Computed values

MgIr₂ in Fd-3m | r²SCAN+SOC | unit cell volume (24 atoms) 392.4 Å³
3R-silver gallium oxide | LDA | volume of the conventional unit cell (hexagonal axes) 140.5 Å³ | number of formula units Z 3 | volume per atom 11.70 Å³
Sb2O5 in P21/c | r2SCAN | volume of the conventional unit cell (14 atoms) 160.2 Å³
Rb₂Fe₂Br₇ in P1 | r²SCAN+U+rVV10 | unit cell volume 378.5 Å³ | number of atoms in the cell 11
TiSi₂O₆ in C2 | SevenNet-0 (machine-learned potential) | cell volume (18 atoms) 285.4 Å³
Ca₂MgNi₃N₃ in P4₂/mmc | PBEsol | volume of the unit cell (Z = 2) 242.1 Å³ | volume per atom 13.45 Å³
CaPb(BO₃)₂ in R-3 | r2SCAN | unit cell volume (hexagonal axes, Z = 3) 349.8 Å³
Na₂GeI₄ in I4/mmm | PET-OMAD-S (machine-learned potential) | conventional cell volume 535.5 Å³ | number of atoms in the cell 14
CGe₇ in Pmm2 | PET-OMat-S (machine-learned potential) | unit cell volume (8 atoms) 163.5 Å³
Pd₃Au₂In₈ in Cmmm | r2SCAN | cell volume (Z = 2) 553.0 Å³
Ge₅Si₃ in Pm | r2SCAN | unit cell volume 173.3 Å³ | number of formula units Z 1
CsCl-type silver chloride | MACE-MPA-0 (machine-learned potential) | unit-cell volume (Z = 1) 39.82 Å³